YS2 (C2/m), electrons by r2SCAN + spin-orbit coupling -> Seebeck coefficient S at T = 600 K and doping concentration 1e+18 cm⁻³ -536 uV/K, Seebeck coefficient S at T = 600 K and doping concentration 1e+19 cm⁻³ -341 uV/K, Seebeck coefficient S at T = 600 K and doping concentration 1e+20 cm⁻³ -175 uV/K, Seebeck coefficient S at T = 600 K and doping concentration 1e+21 cm⁻³ -105 uV/K
tantalum arsenide (I4_1md, #109), +2% uniaxial strain parallel to [100] by PET-OMat-S (machine-learned potential) -> mean atomic volume 17.7 A^3/atom
Fe2LiN3Sr2 (C2/c, #15), Fe-site In (InFe), 1/8 substitution by r2SCAN+rVV10 -> total spin magnetic moment of the cell 3 μ_B, maximum local spin moment 2.921 μ_B
interface of In0.8125Ga0.1875P with In0.9375Al0.0625P on InP(001) by HSE06 + spin-orbit coupling -> barrier height for electrons going from In0.8125Ga0.1875P to In0.9375Al0.0625P 0.026 eV, barrier height for holes going from In0.8125Ga0.1875P to In0.9375Al0.0625P 0.089 eV, theoretical band gap of In0.8125Ga0.1875P 1.368 eV, theoretical band gap of In0.9375Al0.0625P 1.483 eV
BBa2BrO3 (P-3m1, #164), O vacancy (VO) by DFT-HSE06 (remark: further charges may be stable) -> (+2/+1) double donor level above the valence band 2.80 eV, (+2/+1) double donor level below the conduction band 2.09 eV, (+1/0) donor level above the valence band 3.25 eV, (+1/0) donor level below the conduction band 1.64 eV
Br6Li2U (P-31c, #163) by r2SCAN+D3(BJ) (remark: not the ground state; doubtful: the cells may be in different spin or electronic states, so their differences needn't come from the stated change) -> average electron effective mass 7.39 m0
Ag2Mg2Sc (Cmmm, #65) by DFT-r2SCAN -> ħω_p (intraband, unscreened) 5.45 eV, minimum unscreened plasma energy over polarizations 5.20 eV, energy of the lowest-lying plasmon 10.52 eV, −ε_1/ε_2 at 633 nm 0.32, solar absorptance at zero transmittance 32 %, daylight transmittance of a 10 nm film 27 %
Nb3Ru3Ir2 (Pmmm) by DFT-r2SCAN -> wavelength of the reflectance dip 540 nm, dip reflectance 59 %
Cu8Sb (I4/mmm) by DFT-r2SCAN -> resistivity × MFP, worst axis 9.81 ×10⁻¹⁶ Ω m²
aluminum oxide chloride (Pmmn, #59) by DFT-HSE06 -> theoretical band gap 7.29 eV
Al3GaSb2Bi2 (Fmm2) by CAM-B3LYP+SOC (remark: without LO-TO splitting) -> highest optical phonon frequency at Γ 330 cm⁻¹
Ba2O2S2Si (P2_1/m, #11) by DFT-r2SCAN -> √⟨u_a²⟩ of O at 298 K 0.113 Å, O rms displacement from equilibrium along b, ⟨u_b²⟩^(1/2), at 298 K 0.106 Å, u_rms of O along c at 298 K 0.120 Å, √⟨u_a²⟩ of S at 298 K 0.107 Å, S rms displacement from equilibrium along b, ⟨u_b²⟩^(1/2), at 298 K 0.111 Å, u_rms of S along c at 298 K 0.098 Å
CuAgZnAl (P4mm) by DFT-r2SCAN -> second-order elastic constant C11 157 GPa, second-order elastic constant C12 98.1 GPa, second-order elastic constant C13 117 GPa, second-order elastic constant C33 113 GPa, second-order elastic constant C44 81.4 GPa, second-order elastic constant C66 77.7 GPa
Ga2HfN2Ta3 (P3m1, #156) by DFT-PBEsol -> lowest zone-center optical phonon frequency (negative if imaginary) 60.92 cm⁻¹
Ag3Se3Y (R-3, #148) by DFT-r2SCAN -> mean Bader effective charge Q_B of Ag 0.29 e, mean Bader effective charge Q_B of Y 1.96 e, mean Bader effective charge Q_B of Se -0.94 e
As3Ga5InSb3 (P3m1, #156), +0.8% (0001) biaxial strain by DFT-r2SCAN -> strain-induced change in total energy 1.376 meV per atom, average in-plane stress (tensile positive) 1.010 GPa
NiPo2 (P-3m1, #164) by r2SCAN+rVV10 -> electronic DOS at the Fermi energy 0.56 per eV per atom
Li3S6SbTb2 (C2/m, #12) by DFT-r2SCAN -> conduction-band effective mass at 2° from the normal to the (001) plane 0.55 m0, m_e* at 2° from a 0.66 m0, electron effective mass along [010] 0.70 m0
ternary skutterudite Ge3Rh2S3 (R-3, #148) by DFT-HSE06 -> theoretical direct band gap 1.37 eV, theoretical band gap with SOC 1.12 eV
BaIr4Sb12 (Im-3, #204) by DFT-r2SCAN -> density ρ 9.34 g/cm³, energy relative to competing phases 53 meV per atom, atomisation energy per atom 4.03 eV atom⁻¹, total DOS at the Fermi energy 0.67 per eV per atom
AuNi3Se (Pm-3m, #221) by WC -> mean atomic volume 15.4 A^3/atom
antimony(III) sulfide (P-1, #2) by r2SCAN+rVV10 -> distance to the convex hull 39 meV per atom, atomisation energy per atom 3.24 eV atom⁻¹, density ρ 4.03 g/cm³, energy of formation including the spin-orbit interaction -0.272 eV atom⁻¹ [experiment: Sb2S3 (Pnma): cohesive energy = 3.12 eV per atom (heats of formation); Sb2S3 (amorphous): formation enthalpy = -147 kJ/mol, or -0.305 eV/atom (298 K); Sb2S3 (orthorhombic, Pnma): density = 4.562 g/cm³ (298 K)]
HPS3Tl (C2/m, #12) by DFT-r2SCAN -> electron effective mass along [010] 0.31 m0, electron effective mass along [100] 0.37 m0, m_e* (⊥ ab) 1.9 m0
Mg2ScUO6 (R3) by r2SCAN+U -> distance to the convex hull 37 meV per atom, density ρ 5.98 g/cm³